According to rVV10, CdCrSn (space group P4/nmm, tetragonal) has a mean atomic volume of 21.5 Å^3/atom.

At the r2SCAN meta-GGA level, BaNi3Sn2 (space group P63/mmc, hexagonal) shows an absorptive part of the interband relative permittivity at 0.5 eV of 49, an absorptive part of the interband relative permittivity at 0.75 eV of 29, an absorptive part of the interband relative permittivity at 1 eV of 20, an absorptive part of the interband relative permittivity at 1.25 eV of 13, an absorptive part of the interband relative permittivity at 1.5 eV of 12 and an absorptive part of the interband relative permittivity at 2 eV of 10.

According to r2SCAN meta-GGA, YRh2Pt (space group R-3m, rhombohedral) has a computed energy band gap of 0.00 eV.

According to r²SCAN with HSE06 band edges, the In_Zn defect in AgZn2InS4 (space group I-42m, tetragonal) (at the chemical potential limit most favorable to the defect) has a defect formation energy at the valence band maximum (q = +1) of -1.12 eV, a defect formation energy at the valence band maximum (q = 0) of 1.03 eV and a defect formation energy at the valence band maximum (q = -1) of 3.50 eV.